First-principles data

orthorhombic ditungsten nitride (W₂N) (Pmmn) by HSE06 -> cell volume 71.54 Å³, number of atoms in the cell 6
tetragonal Ti₃In (I4/mmm) by vdW-DF3-opt1 -> volume of the unit cell 140.2 Å³, number of atoms in the cell 8, volume per atom 17.53 Å³
trigonal MgTlO₆Br (P-31c) by GGA-PBEsol -> volume of the conventional unit cell (18 atoms) 207.9 Å³, volume per atom 11.55 Å³
Ac2NOBr (I-4m2) by r²SCAN -> volume of the unit cell (Z = 2) 252.8 Å³, volume per atom 25.28 Å³
almandine (Fe₃Al₂Si₃O₁₂) by BEEF-vdW -> conventional cell volume 1592 Å³, number of formula units Z 8
RuPdZn2 (Fm-3m) by HISS -> volume of the conventional unit cell 216.8 Å³, number of formula units Z 4
Rb2ZrBr6 (Fm-3m) by r2SCAN+rVV10 -> unit-cell volume (36 atoms) 1191 Å³
cubic zirconium(IV) carbide by LDA -> unit-cell volume (Z = 4) 100.0 Å³
Fe4CoPtNi2 (P4/mmm) by r²SCAN -> unit cell volume 95.91 Å³, number of formula units Z 1
SrCaLa2Ag2S6 (Pm) by r²SCAN -> unit cell volume 293.9 Å³, number of formula units Z 1
trigonal In₄Ga₂PSb₅ (P3m1) by r²SCAN -> volume of the unit cell (12 atoms) 377.4 Å³, volume per atom 31.45 Å³
orthorhombic HfZr₂In₉ (Fmmm) by HSE06 -> unit cell volume 1068 Å³, number of formula units Z 4
Ti3Co3Si2Ge (P-6) by GGA-PBE -> unit-cell volume (Z = 1) 119.2 Å³
tetragonal Mo₃Re₅ (P4/mmm) by PET-OMat-S (machine-learned potential) -> unit-cell volume 123.0 Å³, number of atoms in the cell 8, volume per atom 15.38 Å³
alpha-elemental iron by LDA -> unit-cell volume 21.18 Å³, number of atoms in the cell 2
cubic nickel (Ni) (Fm-3m) by PBE+D2 -> unit cell volume (4 atoms) 41.41 Å³
wurtzite indium mononitride (P6₃mc) by PET-OMat-S (machine-learned potential) -> cell volume V (4 atoms) 64.35 Å³
tetragonal TaVRu₂ (P4/mmm) by PET-OMat-S (machine-learned potential) -> volume of the unit cell 59.19 Å³, number of formula units Z 1
orthorhombic Sr₂ZnSi (Amm2) by HSE06 -> cell volume 241.8 Å³, number of atoms in the cell 8
Zr6FeTe2 (P-62m) by r²SCAN -> unit-cell volume 192.3 Å³, number of atoms in the cell 9, volume per atom 21.37 Å³
trigonal ordered Mg₀.₅Cd₀.₅S (P3m1) by MACE-MPA-0 (machine-learned potential) -> unit cell volume 98.77 Å³, number of atoms in the cell 4, volume per atom 24.69 Å³
VTaNb2C4 (I-4m2) by GGA-PBEsol -> volume of the unit cell (16 atoms) 168.3 Å³
rhombohedral TiVO₃ (R3c) by MACE-MPA-0 (machine-learned potential) -> volume of the conventional unit cell (hexagonal axes) 326.7 Å³, number of atoms in the cell 30
orthorhombic K₄Nb₂S₁₁ (Pca2₁) by rev-vdW-DF2 -> cell volume 1738 Å³, number of atoms in the cell 68
alpha-disodium disulfide by GGA-PBEsol -> unit cell volume (12 atoms) 264.5 Å³
orthorhombic ordered Sn₀.₁₂₅Si₀.₃₇₅Ge₀.₅ (Amm2) by GGA-PBE -> conventional cell volume 382.1 Å³, number of atoms in the cell 16
VMoSe3Te (P3m1) by vdW-DF2 -> cell volume (Z = 1) 149.0 Å³, volume per atom 24.84 Å³
monoclinic ordered SrI₀.₂₅Br₁.₇₅ (Cm) by PET-OMAD-S (machine-learned potential) -> volume of the unit cell (24 atoms) 901.6 Å³, volume per atom 37.57 Å³
trigonal GaAl₂P₂Sb (P3m1) by LDA -> cell volume V (Z = 1) 134.7 Å³, volume per atom 22.45 Å³
rhombohedral Sn₂GeBr₆ (R-3m) by r2SCAN+rVV10 -> volume of the conventional unit cell (hexagonal axes) 866.7 Å³, number of formula units Z 3
α-GeTe (R3m) by GGA-PBE -> unit-cell volume (hexagonal axes, Z = 3) 167.4 Å³
SrHfAs2 (R-3m) by r²SCAN -> unit cell volume (hexagonal axes) 295.6 Å³, number of atoms in the cell 12